DFT results

r2SCAN run on Mg₃ZnSTe₃ (R3m, No. 160) finished: density = 3.895 g/cm³, mean distance to the nearest neighbour = 2.545 Å, lattice constant a = 8.771 Å, lattice constant c = 10.62 Å, mean distance from the Mg site to its 4 nearest neighbours = 2.707 Å
r2SCAN+rVV10 run on GaAlSe₃ (Cmc2₁, No. 36) finished: elastic constant (C44) = 5.2 GPa, elastic constant (C55) = 36.7 GPa, elastic constant (C66) = 15.6 GPa
PBEsol run on MnFeNi₄GaSi (P4mm, No. 99), (2,2) superlattice finished: density = 8.248 g/cm³, mean distance to the nearest neighbour = 2.467 Å, lattice constant a = 3.640 Å, lattice constant c = 13.47 Å, mean distance from Ga to its 12 nearest neighbours = 2.530 Å, mean distance from Si to its 12 nearest neighbours = 2.493 Å
r2SCAN run on TiTa₂Pd (P4mm, No. 99) finished: bulk modulus = 184 GPa
a dielectric-dependent hybrid + SOC run on LaScO₃/LaIn₀.₅Lu₀.₅O₃ heterojunction, pseudomorphic on LaIn₀.₅Lu₀.₅O₃(001) (remark: this method failed a lab check: barrier for electrons) finished: electron barrier from the first layer into the second = 0.062 eV
r2SCAN run on Ca₄SiAs (P4/mmm, No. 123) finished: bulk modulus = 42 GPa
r2SCAN+rVV10 run on amorphous Si-Al-Ca-O-N (cation ratio Si:Al:Ca = 58:35:7, N/(N+O) = 0.14) (remark: a learned potential made the glass) finished: density = 2.627 g/cm³, Young's modulus = 100.799 GPa, mean coordination of the cations = 4.273, mean bond length = 1.792 Å, formation energy = -2.773 eV/atom
r2SCAN run on half-Heusler ThPtSn finished: mean Bader charge (Th) = 1.89 e, mean Bader charge (Pt) = -1.72 e, mean Bader charge (Sn) = -0.17 e
PET-OMat-S+D3(BJ) (machine-learned potential) run on Re2SSe2Te (P-1), sheet, 2 layers finished: cleavage energy = 0.52 J/m²
r2SCAN run on FrAu₂CuSe₂ (C2/m, No. 12), under uniaxial strain of +2% in the [010] direction, other dimensions fixed finished: mean distance to the nearest neighbour = 2.582 Å, shortest distance from Fr to its first shell of neighbours = 3.713 Å, longest distance from Fr to its first shell of neighbours = 4.656 Å
r2SCAN run on Nb₂Mo₂C₃ (C2/m, No. 12) finished: electrons per atom (filled shells, Nb 4d) = 4.0, band centre from the Fermi level (filled shells, Nb 4d) = -4.18 eV, electrons per atom (filled shells, Mo 4d) = 5.0, band centre from the Fermi level (filled shells, Mo 4d) = -3.67 eV, electrons per atom (filled shells, C 2p) = 3.2, band centre from the Fermi level (filled shells, C 2p) = -5.14 eV
HSE06 run on quartz (SiO₂) (P3₂21, No. 154), silicon-site magnesium neighboring silicon-site hafnium (remark: the host may rearrange around Hf_Si–Mg_Si(0); shallow levels aren't counted) finished: highest stable charge = 0 e
r2SCAN+rVV10 run on TlSb₅S₈ (Pc, No. 7) finished: distance to the next valence band = 0.00 eV
r2SCAN run on RuSbTe (P2₁, No. 4) finished: energy of formation = -0.37 eV per atom
r2SCAN+rVV10 run on Y8SiTe3Se3 (R-3m) (remark: metallic, and in good metals electrons carry most of the heat) finished: bulk over shear modulus = 1.71, longitudinal sound speed = 4.62 km/s, transverse sound speed = 2.64 km/s, mean sound speed = 2.94 km/s, Debye temperature = 290 K, minimum lattice thermal conductivity = 0.60 W/(m K)
r2SCAN run on Mg₅Ag₄Zn₂ (P1̄, No. 2) finished: field gradient Vzz (Zn) = 0.94 ×10²¹ V/m², field gradient's asymmetry (Zn) = 0.44, quadrupole coupling size (Zn) = 2.77 MHz, highest NQR line (Zn) = 0.802 MHz